AgCdGaTe3 (I-42d)
functional: r²SCAN
unit-cell volume (48 atoms): 1543 Å³

Mg6Pd2Cu (P-3m1)
functional: GGA-PBEsol
unit-cell volume: 155.1 Å³
number of formula units Z: 1